Calculated properties

MnO6PaSr2 (I4/mmm); r2SCAN+U; formation energy -3.2 eV/atom
La3Pt8Au (R3m); r²SCAN; formation energy -1.0 eV/atom
La2MgSe6Si (R-3); GAM; formation energy -0.9 eV/atom
Au2BGaS4 (I-4); r2SCAN+rVV10; formation energy -0.3 eV/atom
CuLa2O6Pd (R-3); SevenNet-l3i5 (machine-learned potential); formation energy -2.0 eV/atom
AgAsCu2S4 (Pmn21); HSE06+D3; formation energy -0.2 eV/atom
Sr2SH2 (P-3m1); WC (remark: doubtful: it includes the strain energy of another functional's geometry); formation energy -1.2 eV/atom
Sc3Ag3Te2Se4 (C2/m); PET-MAD-S 1.6+D3(BJ) (machine-learned potential); formation energy -1.2 eV/atom
ordered Sr0.5Ca0.5Co2Al2N4 (P1); SevenNet-0 (machine-learned potential); formation energy -0.6 eV/atom
AsCu2 (Immm); HSE06 (remark: doubtful: it includes the strain energy of another functional's geometry); formation energy 0.0 eV/atom
chalcopyrite CdGeP2; LDA; formation energy -0.1 eV/atom; vs expt.: formation enthalpy = -97.2 kJ/mol
ZnLaPtAu (R3m); r²SCAN; formation energy -0.9 eV/atom
Sr3BiO6 (R-3); r²SCAN; formation energy -2.2 eV/atom
Hf3PtSe8 (P-3m1); HSE06+D3(BJ); formation energy -1.3 eV/atom
Cd4Mg3S2Se5 (R3m); PBEsol; formation energy -0.8 eV/atom
K2ZnSe2 (Ibam); r²SCAN; formation energy -1.2 eV/atom
N4NaTaW (Pmn21); r²SCAN; formation energy -0.8 eV/atom
F6NaPtRb (P312); r²SCAN; formation energy -2.3 eV/atom
La6MnTe2 (P-62m); r2SCAN+rVV10; formation energy -0.8 eV/atom
La3Au3Sb4 (I-43d); r2SCAN+rVV10; formation energy -1.1 eV/atom
Fe3Pt7 (C2/m); r²SCAN; formation energy -0.3 eV/atom
(CH8N5)(C4N5) (P21); PBEsol; formation energy 0.0 eV/atom
ordered Cd0.5Zn0.5Te0.75S0.25 (C2); r2SCAN+rVV10; formation energy -0.6 eV/atom
MgGaAlS2Te2 (P1); PBEsol; formation energy -0.7 eV/atom
OPtSc3 (Pm-3m); MACE-MPA-0 (machine-learned potential); formation energy -1.8 eV/atom
O16PdSi7 (C2); r²SCAN; formation energy -2.5 eV/atom
C8H7BrN2 (P21/c); r2SCAN+rVV10; formation energy 0.0 eV/atom
Te2AsPS (C2/m); HSE06+D3(BJ); formation energy 0.0 eV/atom
ordered Mg0.2Cd0.8Te (I-4m2); SCAN (remark: doubtful: it includes the strain energy of another functional's geometry); formation energy -0.6 eV/atom
Cs2PbS4Zn2 (C2/m); PET-OMat-S (machine-learned potential); formation energy -0.9 eV/atom
cubic La2O3; rVV10; formation energy -3.6 eV/atom; vs expt.: La2O3 (hexagonal, P-3m1): formation enthalpy = -428.6 kcal/mol (298 K)
Hf3Sc2Zr2 (C2/m); r²SCAN; formation energy 0.1 eV/atom